Computed values

1. Sr2AcAlO5 [I4/mcm]: r²SCAN average volume of strontium atoms by Bader partitioning 15.4 Å³, average volume of aluminum atoms by Bader partitioning 3.4 Å³, average volume of actinium atoms by Bader partitioning 21.4 Å³, average volume of oxygen atoms by Bader partitioning 14.8 Å³
2. MnNa2P2O7 [P-1, no. 2]: r2SCAN+U B/G ratio 1.54, longitudinal acoustic velocity 5.39 km s⁻¹, transverse sound velocity 3.18 km s⁻¹, average acoustic velocity 3.53 km s⁻¹, Debye characteristic temperature 458 K, glass limit of κ_lat 1.2 W/(m·K)
3. WRhIr2 [Ama2]: r²SCAN ρλ figure of merit along the worst transport axis 12.4 ×10⁻¹⁶ Ω m²
4. KHg2O2I [P6222]: r2SCAN+rVV10 298 K rms displacement ⟨u_c²⟩^(1/2) of iodine atoms 0.192 Å, √⟨u_⊥c²⟩ of I at 298 K 0.145 Å
5. Bi2Ca4N [I4/mmm, no. 139]: r2SCAN+rVV10 theoretical Eg^SOC 0.00 eV
6. InTeI [P21/c]: r2SCAN+rVV10 Vzz(In) -4.52 ×10²¹ V/m², indium electric field gradient (EFG) asymmetry parameter 0.69, absolute value of eQV_zz/h at the indium nucleus 84.4 MHz, highest ν_NQR(In) 13.5 MHz, Vzz(Te) -17.0 ×10²¹ V/m², tellurium electric field gradient (EFG) asymmetry parameter 0.58
7. Sc2BeSiN4 [I-42m, no. 121]: r²SCAN single-crystal elastic constant C13 135.9 GPa, single-crystal elastic constant C33 263.5 GPa, single-crystal elastic constant C44 46.21 GPa, Poisson's ratio νH in the Hill approximation 0.363, polycrystalline longitudinal elastic wave velocity vl 8.389 km s⁻¹, S-wave velocity of the polycrystalline material 3.895 km s⁻¹
8. ordered SrMgSi0.5Ge0.5 [Pmc2_1, no. 26]: MACE-MPA-0 (machine-learned potential) E_f -0.48 eV atom⁻¹